crystal & symmetry & case & theory & remark & result \\
\hline
InPSe2S2 & #1 & - & r2SCAN with spin–orbit coupling & - & valence spin splitting 7 meV; valence spin splitting coefficient α 0.11 eV Å; conduction spin splitting 0.00 meV; conduction spin splitting coefficient α 0.08 eV Å \\
Ca3BiRu4O14 (calcium bismuth ruthenium oxide) & #166 & - & r²SCAN & - & electrons per atom (filled shells, O 2p) 5.0; band centre from the valence band top (filled shells, O 2p) -3.81 eV \\
orthorhombic Zr3AlN(001)/bcc W(110) & - & - & r2SCAN+rVV10 & - & work of separation 4.27 J/m²; shortest distance across 2.58 Å; contact potential -1.01 eV \\
full-Heusler Fe2NbAl & #225 & - & r²SCAN & - & electron density of states mass 0.80 m_e; effective density of conduction states at 300 K 1.8e+19 per cm³; distance to the next conduction band 0.03 eV; hole mass 0.52 m_e; hole density of states mass 1.7 m_e; effective density of valence states at 300 K 5.6e+19 per cm³ \\
amorphous Zr0.36Hf0.35Ta0.29O2.15 & - & - & r²SCAN & a learned potential made the glass & static dielectric constant 21.684 \\
LiGaSi2O6 clinopyroxene & #15 & Si-site Al (AlSi) & HSE & The perfect crystal gains by a distortion that a defect or a carrier set off in another calculation, so it is probably unstable at 0 K, and these numbers are for the undistorted form & transition level above valence band (0/-1) 1.45 eV; transition level below conduction band (0/-1) 5.07 eV \\
Y8NiCu2 intermetallic & #12 & - & r²SCAN & - & states at the Fermi level 0.76 per eV per atom \\
β-U3O8 & - & U-site Hf (HfU) (site 1 of 3), 1-in-12 replacement & r²SCAN & - & substitution energy 1.03 eV \\